| Formula | Space group | Case | Functional | Result | observed |
|---|---|---|---|---|---|
| monoclinic Ta₃S₂ | P2/c | - | DFT-r2SCAN | density 10.90 g/cm3; formation energy with respect to competing phases 35 meV per atom; crystal binding energy relative to isolated atoms 6.80 eV per atom; D(E_F) 0.10 per eV per atom | - |
| CaAl2Si2-type Mg₂BaAs₂ | - | - | r2SCAN+rVV10 | density 4.18 g/cm3; formation energy with respect to competing phases -126 meV per atom; crystal binding energy relative to isolated atoms 3.55 eV per atom | - |
| anatase HfO₂ | I4₁/amd | no spin | DFT-PBE | density 8.13 g/cm3; crystal binding energy relative to isolated atoms 7.68 eV per atom | HfO2 (phase not stated): density 10.1 g/cm³, cohesive energy 7.815 eV per atom (heats of formation) |
| orthorhombic SnPbO₂ | Imma | - | r2SCAN+rVV10 | density 7.97 g/cm3; formation energy with respect to competing phases 97 meV per atom; crystal binding energy relative to isolated atoms 4.43 eV per atom | - |
| CsPb2O4 | P2/m | no spin | DFT-r2SCAN | density 6.82 g/cm3; crystal binding energy relative to isolated atoms 3.64 eV per atom; D(E_F) 0.21 per eV per atom | - |
| tetragonal HgCaNa₂ | P4mm | - | DFT-r2SCAN | density 3.72 g/cm3; formation energy with respect to competing phases 32 meV per atom; crystal binding energy relative to isolated atoms 1.44 eV per atom; D(E_F) 0.52 per eV per atom | - |
| tetragonal SnS₂ | I4̄2d | - | DFT-r2SCAN | density 3.50 g/cm3; crystal binding energy relative to isolated atoms 3.47 eV per atom | SnS2 (P-3m1): cohesive energy 3.49 eV per atom (heats of formation); SnS2 (berndtite, P-3m1): density 4.5 g/cm³ (synthetic) |
| KNbSiO5 | P41 | - | DFT (LDA) | density 3.42 g/cm3 | - |
| tetragonal CuMnP | P4/nmm | - | r2SCAN+rVV10 | density 5.75 g/cm3; formation energy with respect to competing phases 41 meV per atom; crystal binding energy relative to isolated atoms 4.06 eV per atom | - |
| trigonal V₂ZrO₆Br₂ | P3̄m1 | - | DFT-r2SCAN | density 3.61 g/cm3; formation energy with respect to competing phases 25 meV per atom; crystal binding energy relative to isolated atoms 5.64 eV per atom | - |
| TaNbCCl2 | R3m | - | r2SCAN+rVV10 | density 7.52 g/cm3; formation energy with respect to competing phases 136 meV per atom; crystal binding energy relative to isolated atoms 6.20 eV per atom; D(E_F) 0.29 per eV per atom | - |
| orthorhombic MoTa₂H₂ | Imm2 | - | DFT-r2SCAN | density 13.50 g/cm3; crystal binding energy relative to isolated atoms 5.39 eV per atom; D(E_F) 0.26 per eV per atom | - |
| monoclinic CON₂S₂ | P2₁/m | - | r2SCAN+D4 | density 2.08 g/cm3; formation energy with respect to competing phases 385 meV per atom | - |
| orthorhombic MnY₂O₄ | Pbam | - | DFT-r2SCAN | density 5.52 g/cm3; formation energy with respect to competing phases 144 meV per atom; crystal binding energy relative to isolated atoms 6.43 eV per atom | - |
| tetragonal Be₄BN | P4/mmm | - | DFT-r2SCAN | density 2.36 g/cm3; crystal binding energy relative to isolated atoms 4.69 eV per atom; D(E_F) 0.02 per eV per atom | - |
| hexagonal ZnPtSr₂Ge₂ | P6̄m2 | - | r2SCAN+rVV10 | density 6.68 g/cm3; formation energy with respect to competing phases 54 meV per atom; crystal binding energy relative to isolated atoms 4.05 eV per atom; D(E_F) 0.69 per eV per atom | - |